First-principles data

Within PET-OMat-S (machine-learned potential), AlHf2C (R-3m, No. 166) is found to have a bulk modulus B of 132 GPa. SnRh2Y2 (C2/c, No. 15) was studied in r2SCAN, where its interband imaginary permittivity ε″ at 3 eV equals 13 and its interband imaginary permittivity ε″ at 5 eV equals 8.0. ordered Hf0.5Zr1.5MoSi2 (Amm2, No. 38) (-2% (001) biaxial strain) was studied in HSE06, where its volume per atom equals 16 Å3/atom. Tl3RbCs2Br6 (C2/m, No. 12) was studied in r2SCAN+rVV10, where its mh* along b equals 2.2 m_0, its effective mass of holes in the c direction equals 2.2 m_0 and its mh* (⊥ bc plane) equals 11 m_0. Within r2SCAN, Ir3ZrLa2Ge4 (P-4m2, No. 115) is found to have a nearest-neighbour bond length d(Ir–Ge) of 2.49 Å, a nearest-neighbour bond length d(Zr–Ge) of 2.71 Å and a nearest-neighbour bond length d(La–Ge) of 3.26 Å. Within r2SCAN, Sn2Ni9Mn (P4/mmm, No. 123) is found to have a mean Bader atomic volume of manganese of 10.2 Å3, a mean Bader atomic volume of nickel of 11.8 Å3 and a mean Bader atomic volume of tin of 14.7 Å3. Within r2SCAN shifted to the HSE06 gap + spin-orbit coupling, Bi2GeSe4 (R-3m, No. 166) is found to have a theoretical absorption onset relative to the band gap of 0.16 eV, an optical absorption edge at 10 μm⁻¹ (direct transitions only) of 1.14 eV, an absorption coefficient at 589 nm from direct transitions of 63 per μm and an ideal solar conversion efficiency of a 0.5 micron thick PV cell without phonon-assisted absorption of 7.9 %. Au3Ge4 (C2/m, No. 12) was studied in r2SCAN, where its reflectivity for light of wavelength 450 nm equals 68 %, its reflectivity for light of wavelength 550 nm equals 70 %, its reflectivity for light of wavelength 633 nm equals 71 % and its reflectivity for light of wavelength 650 nm equals 71 %. Within r2SCAN, CeLi4O4 (Cmcm, No. 63) is found to have a volume per atom of 11 Å3/atom. C11H12ClN3O (P-1, No. 2) was studied in r2SCAN+rVV10, where its electron effective mass equals 3.30 m_0. Within r2SCAN+rVV10, CuAg2PTe4 (I-4, No. 82) is found to have an average phonon frequency ⟨ω⟩ of 125 cm-1, a Debye temperature θD from the average phonon frequency of 239 K, a max. phononic bandgap width of 110 cm-1, a vibrational zero-point energy of 23.2 meV/atom and a specific heat capacity at constant volume cV (T = 298 K) of 0.233 J g⁻¹ K⁻¹. Co4Mn2HfSc (P4/mmm, No. 123) was studied in r2SCAN, where its crystallographic density Dx equals 8.75 g/cm³, its formation energy with respect to competing phases equals 26 meV/atom, its cohesive energy per atom equals 4.75 eV per atom and its density of states at the Fermi level equals 0.34 per eV per atom. Al2CO (I-42d) was studied in r2SCAN, where its electron effective mass equals 0.38 m_0. Ni2Ba5 (C2/c, No. 15) was studied in r2SCAN, where its Ba 5p PDOS per atom integrated over occupied states equals 6.0, its EF-referenced center of mass of the occupied Ba 5p partial DOS equals -14.29 eV, its Ni 3d PDOS per atom integrated over occupied states equals 9.2 and its EF-referenced center of mass of the occupied Ni 3d partial DOS equals -1.27 eV. Within r2SCAN, RuO(SO4) (C2/c) is found to have an elastic modulus c46 of -13.6 GPa. Within r2SCAN, CuNi4La2P3 (P-4m2, No. 115) is found to have an unscreened Drude plasma energy of 3.20 eV, a minimum unscreened plasma energy over polarizations of 1.75 eV, a lowest plasmon frequency of 15.35 eV, a solar absorptance αs (opaque) of 49 %, a visible light transmission (VLT) through a 10 nm film of 31 % and a width of the hyperbolic region of 0.00 eV. SrCaAuBi (F-43m) was studied in r2SCAN+rVV10, where its phonon contribution to the Helmholtz free energy (T = 50 K) equals 13 meV/atom, its phonon contribution to the Helmholtz free energy (T = 100 K) equals 3 meV/atom, its phonon contribution to the Helmholtz free energy (T = 200 K) equals -33 meV/atom, its phonon contribution to the Helmholtz free energy (T = 298 K) equals -81 meV/atom, its phonon contribution to the Helmholtz free energy (T = 600 K) equals -272 meV/atom and its phonon contribution to the Helmholtz free energy (T = 1000 K) equals -586 meV/atom. GaPd2Sr5 (I4/mcm, No. 140) was studied in r2SCAN (remark: metallic, and in good metals electrons carry most of the heat), where its B/G ratio equals 1.90, its longitudinal elastic wave velocity (vl) equals 3.34 km s⁻¹, its speed of sound (transverse waves) equals 1.86 km s⁻¹, its average sound speed v_avg equals 2.07 km s⁻¹, its θD equals 193 K and its lower limit of lattice thermal conductivity equals 0.38 W/(m·K). AlSc3C4 (Immm, No. 71) was studied in r2SCAN, where its reflectivity for light of wavelength 450 nm equals 39 %, its reflectivity for light of wavelength 550 nm equals 37 %, its reflectivity for light of wavelength 633 nm equals 42 % and its reflectivity for light of wavelength 650 nm equals 44 %. Within r2SCAN, PtRh2Mo3 (P-6m2, No. 187) (in the Mo3Rh2Ni lattice) is found to have a DOS within ~0.2 eV of EF of 0.780 states/eV per atom. Within r2SCAN, Pt5Zn4Ga (P4/mmm) is found to have a bare plasma frequency ωpl of 7.09 eV, a √⟨v_F²⟩ of 11.4 ×10⁵ m/s, a product of resistivity and mean free path of 11.9 ×10⁻¹⁶ Ω m², a smallest intraband plasma frequency of 6.43 eV, a Drude plasma energy (maximum over directions) of 8.25 eV and a resistivity × MFP along the best axis of 9.35 ×10⁻¹⁶ Ω m². ZrScGe (001) (P4/nmm, No. 129) (22.5 Å thick layer) was studied in HISS, where its DOS within ~0.2 eV of EF equals 0.316 states/eV per atom. Within LC-ωPBE, Cu2AgFrS2 (C2/c, No. 15) (ordered P-1 structure) (remark: doubtful: it includes the strain energy of another functional's geometry) is found to have a total energy with respect to the C2/m configuration with 67% unlike-atom pairs of 0.250 meV/atom. InZn3Ag3 (P63/m, No. 176) was studied in r2SCAN, where its ⟨q_Bader⟩(Ag) equals -0.26 e, its ⟨q_Bader⟩(Zn) equals 0.15 e and its ⟨q_Bader⟩(In) equals 0.35 e.